DFT results

r2SCAN, against HSE06's band edges run on WZ AsIn, Co-on-In substitution (Co_In) finished: defect's acceptor level, above the valence-band top = 0.08 eV, defect's deepest level, from the nearer band edge = 0.08 eV
r2SCAN+rVV10, against HSE06's band edges run on 2H-S2W, Hf-on-W substitution (Hf_W) finished: defect's acceptor level, above the valence-band top = 0.34 eV, defect's deepest level, from the nearer band edge = 0.76 eV
r2SCAN+rVV10, against HSE06's band edges run on MgSe2Zn (Pmn21, No. 31), Ag-on-Zn substitution (Ag_Zn) finished: defect's acceptor level, above the valence-band top = 1.05 eV, defect's deepest level, from the nearer band edge = 1.05 eV
r2SCAN, against HSE06's band edges run on β-Ga2O3 (C2/m), Be on Ga's site finished: defect's acceptor level, above the valence-band top = 1.60 eV, defect's deepest level, from the nearer band edge = 1.60 eV